Simulation summary

Mn$_2$Si$_3$O$_8$ in P-4 / r²SCAN+U / volume of the conventional unit cell 533.9 Å³ / number of formula units Z 3 / volume per atom 13.69 Å³
Sc$_6$C in P-31m / r²SCAN+SOC / unit cell volume 156.4 Å³ / number of atoms in the cell 7
Nb$_3$WPt$_2$Al$_6$ in R3m / DFT-r2SCAN / volume of the conventional unit cell (hexagonal axes, 36 atoms) 553.4 Å³
KPuSn$_2$Cl$_8$ in P-1 / r²SCAN+U / unit cell volume (Z = 1) 384.8 Å³ / volume per atom 32.07 Å³
Zr$_2$CuAl in P4/mmm / SevenNet-l3i5 (machine-learned potential) / unit-cell volume (4 atoms) 74.11 Å³
zinc silicon nitride in I-42d / DFT-PBEsol / unit cell volume 163.4 Å³ / number of atoms in the cell 16 / volume per atom 10.22 Å³
Sc4In2O in I4/mmm / SOGGA / cell volume 277.4 Å³ / number of formula units Z 2 / volume per atom 19.82 Å³
Sr$_6$Ca$_2$La in P-1 / DFT-r2SCAN / unit cell volume 916.7 Å³ / number of formula units Z 2
Bi2Se3 in P-421c / DFT-PBEsol / volume of the conventional unit cell 618.2 Å³ / number of formula units Z 4
K$_3$BiAs$_6$Se$_{12}$ in P-3 / DFT-r2SCAN / cell volume (Z = 1) 661.1 Å³
HfPtS4 in P2/m / optB88-vdW / unit cell volume 126.1 Å³ / number of formula units Z 1
Nd8YCr7O24 in P-1 / DFT-HSE06 / conventional cell volume (Z = 1) 476.0 Å³